When GaAl$_{2}$BP$_{4}$ (space group No. 160) is calculated with r2SCAN, the lowest optical phonon at the zone centre (negative if imaginary) is 80.61 cm⁻¹.

When PtCu2Al (space group Pmm2) is calculated with PET-OMat-S (machine-learned potential), the lowest optical phonon at the zone centre (negative if imaginary) is 99.09 cm⁻¹.